- L12 MnNi3 in Pm-3m: r2SCAN, quasi-harmonic to first order, at constant pressure, with the electrons' part, if any r2SCAN-calculated heat capacity Cp at 300 K 94.4 J/(mol K)
- ordered Mg0.5Zn0.5SiP2 in I-4, tetragonal: r2SCAN phonon entropy Sph(50 K) 5.6 J/(mol K), phonon entropy Sph(100 K) 22.8 J/(mol K), phonon entropy Sph(200 K) 59.2 J/(mol K), phonon entropy Sph(298 K) 89.6 J/(mol K), phonon entropy Sph(600 K) 152.8 J/(mol K), phonon entropy Sph(1000 K) 202.0 J/(mol K)
- Mg2Hf2Ti in I4/mmm, tetragonal: PBEsol+DMFT electronic specific-heat coefficient γ 9.135 mJ/(mol K²)
- Ca2Pd3GaAl4 in P-4m2, tetragonal: r2SCAN ΔE_hull 88 meV atom⁻¹, cohesive energy Ec 4.06 eV atom⁻¹, D(EF) 0.47 per eV per atom, bare linear specific-heat coefficient γb 11.0 mJ/(mol K²), crystal density 5.03 g/cm³